DFT results

SSc4Se3Te2 (C2), biaxially strained by +2% in the (010) plane by DFT (r2SCAN) (remark: doubtful) → average high-frequency dielectric constant 9.174, direction-averaged n(0) 3.029
AuCl2K (C2/m) by AM05 → average high-frequency dielectric constant 2.399, direction-averaged n(0) 1.549
NaPPtS4 (I4/mcm) by DFT-PBEsol → average high-frequency dielectric constant 5.619, direction-averaged n(0) 2.370